lead thulium manganese sulfide (Pb<sub>2</sub>Tm<sub>6</sub>MnS<sub>14</sub>) (space group P3, trigonal) | r2SCAN | cell volume (23 atoms): 498.9 Å³ | volume per atom: 21.69 Å³
lanthanum yttrium oxide (LaYO<sub>3</sub>) (space group P3m1, trigonal) | PET-OMat-S (machine-learned potential) | cell volume V (Z = 1): 76.06 Å³
MnTiO<sub>3</sub>-I | MS2 | unit cell volume (hexagonal axes): 321.3 Å³ | number of atoms in the cell: 30
ordered Zn<sub>0.75</sub>Hg<sub>0.25</sub>S<sub>0.25</sub>Se<sub>0.5</sub>Te<sub>0.25</sub> (space group Pmm2, orthorhombic) | PET-OMAD-S (machine-learned potential) | unit cell volume (8 atoms): 194.8 Å³
Ag<sub>3</sub>PtSbTe<sub>4</sub> (space group P2<sub>1</sub>/c, monoclinic) | r2SCAN+rVV10 | unit-cell volume: 906.1 Å³ | number of formula units Z: 4 | volume per atom: 25.17 Å³
vanadium tantalum hafnium carbide (VTa<sub>4</sub>HfC<sub>6</sub>) (space group P-3m1, trigonal) | HISS | cell volume: 129.0 Å³ | number of formula units Z: 1
niobium arsenide (Nb<sub>3</sub>As) (space group Pm-3n, cubic) | PBEsol | unit cell volume: 131.3 Å³ | number of atoms in the cell: 8
CuInO2 (space group P3m1) | PET-OMat-S (machine-learned potential) | volume of the conventional unit cell: 57.47 Å³ | number of atoms in the cell: 4
BaMn<sub>3</sub>(P<sub>2</sub>O<sub>7</sub>)<sub>2</sub> (space group P2<sub>1</sub>/c, monoclinic) | r2SCAN+U | volume of the conventional unit cell (44 atoms): 560.6 Å³
tungsten molybdenum sulfide (W<sub>2</sub>MoS<sub>6</sub>) (space group Cm, monoclinic) | GFN1-xTB (tight binding) (remark: doubtful: it relaxed to a cell whose proportions differ from the given one's by over 8%) | unit-cell volume: 307.3 Å³ | number of formula units Z: 2
C-type La<sub>2</sub>O<sub>3</sub> | r2SCAN | unit-cell volume: 1474 Å³ | number of atoms in the cell: 80
ordered Sr<sub>0.5</sub>Ca<sub>1.5</sub>HgGe (space group P-4m2, tetragonal) | PBEsol | volume of the unit cell: 204.4 Å³ | number of atoms in the cell: 8
copper indium telluride (CuInTe<sub>2</sub>) (space group C2/m, monoclinic) | PBE | volume of the conventional unit cell (8 atoms): 203.1 Å³
rock-salt ThC (space group Fm-3m, cubic) | PBE | unit-cell volume (8 atoms): 153.0 Å³ | volume per atom: 19.12 Å³
ordered Pd<sub>2</sub>Ge<sub>0.5</sub>Si<sub>0.5</sub> (space group P-6m2, hexagonal) | PBE | cell volume V (6 atoms): 89.27 Å³ | volume per atom: 14.88 Å³
BaBeSi<sub>2</sub>Te<sub>6</sub> (space group P1, triclinic) | r2SCAN+rVV10 | unit cell volume: 629.2 Å³ | number of atoms in the cell: 20 | volume per atom: 31.46 Å³
Cs2InAgCl6 double perovskite (space group Fm-3m) | PBEsol | cell volume (40 atoms): 1119 Å³
P (space group Pa-3, cubic) | r2SCAN+D3(BJ) | unit cell volume: 280.1 Å³ | number of atoms in the cell: 8 | volume per atom: 35.01 Å³
sodium lead oxide (Na<sub>4</sub>PbO<sub>3</sub>) (space group Cc, monoclinic) | MACE-MPA-0 (machine-learned potential) | cell volume V (32 atoms): 577.6 Å³
Zr<sub>6</sub>AuPb intermetallic (space group Pm-3, cubic) | r2SCAN | unit-cell volume: 174.5 Å³ | number of formula units Z: 1
AgInSn (space group P63mc) | AM05 | cell volume V (6 atoms): 142.5 Å³ | volume per atom: 23.75 Å³
titanium tungsten oxide (TiW<sub>18</sub>O<sub>38</sub>) (space group P3, trigonal) | r2SCAN+U | volume of the conventional unit cell: 624.7 Å³ | number of formula units Z: 1
NaCaSn3GeAs4 (space group R-3m) | r2SCAN+rVV10 | conventional cell volume (hexagonal axes): 1517 Å³ | number of atoms in the cell: 60
C49 ZrSi<sub>2</sub> | PET-OMAD-S (machine-learned potential) | unit cell volume: 195.6 Å³ | number of formula units Z: 4
CaCdSi<sub>2</sub>P<sub>4</sub> (space group C2, monoclinic) | r2SCAN | cell volume V: 345.6 Å³ | number of atoms in the cell: 16 | volume per atom: 21.60 Å³
tungsten molybdenum sulfide (WMoS<sub>4</sub>) (space group P-6m2, hexagonal) | PET-OMat-S+D3(BJ) (machine-learned potential) | volume of the conventional unit cell: 105.3 Å³ | number of formula units Z: 1 | volume per atom: 17.55 Å³
tantalum cobalt silicide (TaCo<sub>3</sub>Si<sub>5</sub>) (space group I-4m2, tetragonal) | PBEsol | conventional cell volume (Z = 2): 239.6 Å³
SnPb<sub>5</sub>SeTe<sub>2</sub>S<sub>3</sub> (space group Pm, monoclinic) | PET-OMat-S (machine-learned potential) | cell volume V (12 atoms): 378.3 Å³
strontium palladium silicide (SrPdSi<sub>3</sub>) (space group I4mm, tetragonal) | r2SCAN | volume of the conventional unit cell: 186.1 Å³ | number of formula units Z: 2
BaSrCaFeO<sub>6</sub> (space group F-43m, cubic) | r2SCAN | unit-cell volume: 539.4 Å³ | number of atoms in the cell: 40
Au<sub>5</sub>Sn intermetallic (space group R32, rhombohedral) | r2SCAN+rVV10 | unit-cell volume (hexagonal axes, 18 atoms): 325.0 Å³
NASICON LiTi<sub>2</sub>(PO<sub>4</sub>)<sub>3</sub> | r2SCAN | conventional cell volume (hexagonal axes, 108 atoms): 1314 Å³